Task: estimate the r2SCAN+U result for La2CoIrO6 (P21/c).
Answer: La RMS displacement per axis at 298 K 0.077 Å, Co RMS displacement per axis at 298 K 0.071 Å, Ir RMS displacement per axis at 298 K 0.058 Å and O RMS displacement per axis at 298 K 0.087 Å

Task: estimate the r2SCAN+rVV10 result for P-43m Cu3VS4(110) with a Fm-3m CeO2(110) overlayer.
Answer: W_sep 0.963 J/m^2, minimum interfacial distance 1.98 Å and interface dipole potential step ΔV -1.29 eV

Task: estimate the r2SCAN meta-GGA result for Ba2SrF8 (C2/m).
Answer: rms vibrational amplitude of F in the a direction at 298 K 0.138 Å, rms displacement of F along the b axis at 298 K 0.125 Å and root mean square atomic displacement (F, ∥ c, 298 K) 0.128 Å

Q: What does r2SCAN+rVV10 give for ScSnTe3 (P21/m)?
A: The 3d orbital population per Sc atom (occupied states) is 1.7, the occupied Sc 3d band centre relative to EF is -2.00 eV, the 5s orbital population per Sn atom (occupied states) is 1.7, the occupied Sn 5s band centre relative to EF is -6.55 eV, the 5p orbital population per Sn atom (occupied states) is 2.1 and the 5s orbital population per Te atom (occupied states) is 1.8.

Q: What does r2SCAN meta-GGA give for Mg5PdAu2In2 (P4/mbm)?
A: The reflectivity (450 nm) is 81 %, the reflectivity (550 nm) is 83 %, the reflectivity (633 nm) is 83 % and the reflectivity (650 nm) is 83 %.

Task: estimate the HSE06 hybrid DFT result for Pt3GeSi2 (Cm).
Answer: calculated band gap 0.00 eV

Q: What does r2SCAN+rVV10 give for C12H8CoN4O2 (P21/c)?
A: The magnitude of e²qQ/h at the O site is 6.88 MHz and the O NQR frequency ν_NQR (highest line) is 1.83 MHz.

Task: estimate the MGGAC result for Ni3CuSi2 (P6/mmm).
Answer: density of states N(E) averaged over approximately EF ± 0.2 eV 0.448 states/eV per atom